Density, by material and method

RhAs3 (Im-3). Calculations give 6.93 g/cm³ with PBE, 7.15 g/cm³ with r²SCAN+rVV10 and 7.09 g/cm³ with r2SCAN. Experiment gives 7.21 g/cm³ (skutterudite, 298 K, X-ray density).

(NH4)2PtI6 (Fm-3m). Calculations give 4.81 g/cm³ with r²SCAN+rVV10. In the lab it is 4.61 g/cm³ (cubic).

UOTe (P4/nmm). Calculations give 9.47 g/cm³ with PBE, 11.08 g/cm³ with PBEsol and 10.54 g/cm³ with HSE06. In the lab it is 10.55 g/cm³ (tetragonal).

NpO2F2 (R-3m). Calculations give 6.6 g/cm³ with rev-vdW-DF2, 6.74 g/cm³ with r²SCAN+rVV10 and 6.62 g/cm³ with rVV10. Experiment gives 6.41 g/cm³ (rhombohedral) and 6.4 g/cm³ (hexagonal).

rock-salt EuS. Calculations give 6.03 g/cm³ with r2SCAN, 5.73 g/cm³ with HSE06 and 6.08 g/cm³ with HSE06+D3. Measurements give 5.75 g/cm³ (cubic) and 5.793 g/cm³ (NaCl type, powder, 303 K, X-ray diffraction).

Ag5SbS4 (Cmc21). Calculations give 6.17 g/cm³ with r2SCAN, 6.38 g/cm³ with r²SCAN+rVV10 and 5.96 g/cm³ with HSE06. In the lab it is 6.26 g/cm³ (stephanite).

α-CeAl3 (P63/mmc). Calculations give 4.33 g/cm³ with r2SCAN and 4.44 g/cm³ with PBE. In the lab it is 4.297 g/cm³ (X-ray density).

MoBe22 (Fd-3m). Calculations give 2.53 g/cm³ with r2SCAN. Experiment gives 2.485 g/cm³ (X-ray density).